InMg2Pt3Y3 [Amm2, #38] by r²SCAN -> energy above the convex hull 5 meV/atom, E_coh per atom 4.96 eV per atom, total DOS at the Fermi energy 0.67 per eV per atom, γ_band 14.31 mJ/(mol K²), ρ_calc 8.75 g/cm^3, energy of formation including the spin-orbit interaction -1.032 eV per atom
ordered Sr0.75Ca0.25 [Pm-3m, #221] by r²SCAN -> energy above the convex hull 21 meV/atom, E_coh per atom 1.85 eV per atom, total DOS at the Fermi energy 0.81 per eV per atom, γ_band 1.90 mJ/(mol K²), ρ_calc 2.36 g/cm^3